AgAl2Cu [P2/m]
functional: EAM (force field)
remark: doubtful: it relaxed to a cell whose proportions differ from the given one's by over 8%
unit cell volume (Z = 1): 62.42 Å³
volume per atom: 15.61 Å³

CuRuTaTi [P4mm]
functional: PET-OMat-S (machine-learned potential)
unit cell volume: 60.10 Å³
number of formula units Z: 1
volume per atom: 15.02 Å³

AgBr2Cl2Ga [C2/m]
functional: rev-vdW-DF2
unit cell volume: 295.2 Å³
number of formula units Z: 2
volume per atom: 24.60 Å³

B4Ti2W [Imm2]
functional: DFT (r2SCAN)
unit cell volume: 133.0 Å³
number of formula units Z: 2

CaCl2-type calcium bromide
functional: revTPSS
unit cell volume: 201.1 Å³
number of atoms in the cell: 6
volume per atom: 33.52 Å³

AgNaO [F-43m]
functional: DFT (r2SCAN)
unit cell volume: 175.1 Å³
number of formula units Z: 4
volume per atom: 14.59 Å³

AuPdSb [F-43m]
functional: PET-OMat-S (machine-learned potential)
unit cell volume (Z = 4): 263.4 Å³

As4CoMn3 [P2/m]
functional: DFT (r2SCAN)
unit cell volume: 132.3 Å³
number of atoms in the cell: 8
volume per atom: 16.54 Å³